tetragonal GaPO₄ in I4̄
functional: PET-OMAD-S+D3(BJ) (machine-learned potential)
conventional cell volume (12 atoms): 172.2 Å³

rhombohedral LiNO₃ in R3̄c
functional: SevenNet-l3i5+D3(BJ) (machine-learned potential)
unit cell volume (hexagonal axes, 30 atoms): 290.2 Å³

monoclinic Hg₃Se₂Te in Cm
functional: vdW-DF-C09
volume of the unit cell: 374.5 Å³
number of formula units Z: 2

monoclinic V₂S₃ in C2/c
functional: r2SCAN
unit cell volume (Z = 4): 343.6 Å³

tetragonal Nb₅Pt₂ in I4/mmm
functional: PBEsol
volume of the conventional unit cell (14 atoms): 237.1 Å³

tetragonal SrCa₂Ag in P4mm
functional: r2SCAN
unit cell volume (4 atoms): 145.5 Å³

V4WC4O in R-3m
functional: PBEsol
unit cell volume (hexagonal axes): 275.1 Å³
number of formula units Z: 3
volume per atom: 9.170 Å³

trigonal InAl₃N₃As in P3m1
functional: HSE06
unit cell volume (Z = 1): 113.9 Å³

monoclinic Co₂IrPtAl₁₂ in Pm
functional: PBEsol
volume of the conventional unit cell (Z = 1): 237.7 Å³

monoclinic La₆Sb₃PSe₂ in C2/m
functional: PBEsol
cell volume (24 atoms): 726.3 Å³

Ba2RuSnO6 in Fm-3m
functional: MACE-MPA-0 (machine-learned potential)
volume of the conventional unit cell: 568.7 Å³
number of atoms in the cell: 40

orthorhombic TlPbTe₂Cl₂ in Cmcm
functional: r2SCAN+rVV10
volume of the conventional unit cell (24 atoms): 725.5 Å³

rhombohedral GaAl₆As₅P₂ in R3m
functional: PBEsol
conventional cell volume (hexagonal axes): 928.3 Å³
number of atoms in the cell: 42

CuAu-ordered InGaSb₂
functional: PET-OMAD-S (machine-learned potential)
cell volume V: 126.1 Å³
number of formula units Z: 1

orthorhombic Ag₃SeF₂ in Immm
functional: HSE06
unit cell volume (Z = 2): 206.3 Å³

orthorhombic InAl₄P₄As in Imm2
functional: SOGGA11
conventional cell volume: 438.0 Å³
number of formula units Z: 2